DFT results

## orthorhombic AgNiCuAl (Pmmm)
EAM (force field) results
remark: doubtful: it relaxed to a cell whose proportions differ from the given one's by over 8%
conventional cell volume: 58.28 Å³
number of atoms in the cell: 4

## tetragonal Cs2Se (P4/mmm)
rev-vdW-DF2 results
volume of the conventional unit cell (9 atoms): 441.8 Å³
volume per atom: 49.09 Å³

## M'-YTaO4
hybrid DFT (HSE06) results
unit cell volume (12 atoms): 147.1 Å³

## monoclinic AgScSe2 (C2)
r²SCAN+rVV10 results
cell volume (40 atoms): 873.2 Å³

## orthorhombic TiSe3 (Cmcm)
GFN1-xTB (tight binding) results
unit cell volume (Z = 4): 298.2 Å³

## orthorhombic CsTc2F11 (Ibam)
DFT (r2SCAN) results
unit cell volume (Z = 4): 1030 Å³
volume per atom: 18.40 Å³

## monoclinic ZrNF (P2_1/c)
r²SCAN+D4 results
unit cell volume (Z = 4): 151.1 Å³

## hexagonal HfZrMo2N4 (P-6m2)
DFT-PBE results
volume of the conventional unit cell: 178.1 Å³
number of formula units Z: 2
volume per atom: 11.13 Å³

## monoclinic ScSbS3 (P2_1/m)
optB86b-vdW results
unit cell volume (10 atoms): 231.4 Å³
volume per atom: 23.14 Å³

## tetragonal VPt7Ge2 (I4/mmm)
DFT (r2SCAN) results
remark: doubtful
volume of the conventional unit cell: 318.6 Å³
number of atoms in the cell: 20

## Cs3La2ScS6 (Cm)
WC results
conventional cell volume (24 atoms): 705.8 Å³

## rock-salt GaN (Fm-3m)
HSEsol+SOC results
unit cell volume: 73.00 Å³
number of atoms in the cell: 8

## hemimorphite (Zn4Si2O7(OH)2·H2O)
DFT (r2SCAN) results
cell volume V: 460.0 Å³
number of atoms in the cell: 40

## CsPdS (C2/m)
r²SCAN+rVV10 results
unit-cell volume: 346.7 Å³
number of formula units Z: 4

## anti-CdI2-type Ta2C
PET-OMat (a learned potential that was trained on PBE), at its own relaxed structure and not DFT's results
volume of the unit cell: 41.82 Å³
number of atoms in the cell: 3

## Nb2NiCo3 (R-3m)
MACE-MPA-0 (machine-learned potential) results
volume of the conventional unit cell (hexagonal axes): 231.2 Å³
number of formula units Z: 3

## trigonal InBSb2 (P3m1)
PET-OMat-S (machine-learned potential) results
volume of the conventional unit cell: 103.5 Å³
number of formula units Z: 1

## orthorhombic ordered Sr0.5Ca1.5As (Immm)
DFT-PBEsol results
cell volume (12 atoms): 331.7 Å³

## trigonal Zn2PCl (P3m1)
r²SCAN+D3(BJ) results
conventional cell volume: 87.36 Å³
number of atoms in the cell: 4

## monoclinic Mg2C3 (C2/m)
PET-MAD-S 1.6 (machine-learned potential) results
volume of the unit cell: 109.1 Å³
number of atoms in the cell: 10
volume per atom: 10.91 Å³

## monoclinic FeMnPtPd2Ni3 (Pm)
hybrid DFT (HSE06) results
remark: doubtful: the cell isn't fully relaxed
volume of the conventional unit cell: 110.7 Å³
number of atoms in the cell: 8
volume per atom: 13.84 Å³

## trigonal Be5MgS4Te2 (P3m1)
hybrid DFT (HSE06) results
unit cell volume: 219.4 Å³
number of atoms in the cell: 12

## orthorhombic TbRhAl2 (Cmcm)
DFT (r2SCAN) results
cell volume (Z = 4): 300.6 Å³

## monoclinic TlGd4Al3Ta2O16 (Cc)
r²SCAN+rVV10 results
cell volume: 1242 Å³
number of atoms in the cell: 104
volume per atom: 11.94 Å³

## rhombohedral ordered Cs0.25Rb1.75O (R3m)
DFT-PBEsol results
unit cell volume (hexagonal axes): 1101 Å³
number of atoms in the cell: 36

## rhombohedral NaLiTa2O6 (R3)
SevenNet-l3i5 (machine-learned potential) results
unit cell volume (hexagonal axes): 373.8 Å³
number of formula units Z: 3
volume per atom: 12.46 Å³

## orthorhombic Ga3Sn4Sb3O20 (Cmm2)
DFT (LDA) results
volume of the unit cell: 663.6 Å³
number of formula units Z: 2
volume per atom: 11.06 Å³

## hexagonal MgB (P6_3/mmc)
DFT (r2SCAN) results
unit cell volume (Z = 6): 175.2 Å³

## tetragonal LiGaS2 (I-42d)
hybrid DFT (HSE06) results
unit cell volume: 319.8 Å³
number of atoms in the cell: 16

## triclinic PbHfSe3 (P-1)
DFT (r2SCAN) results
cell volume V (10 atoms): 286.6 Å³

## In2Ga2AlSb5 (C222)
DFT-PBEsol results
remark: doubtful: it relaxed to a cell whose proportions differ from the given one's by over 8%
volume of the conventional unit cell (40 atoms): 1244 Å³

## Ti3HfC3N (Amm2)
GFN1-xTB (tight binding) results
unit cell volume (Z = 2): 162.9 Å³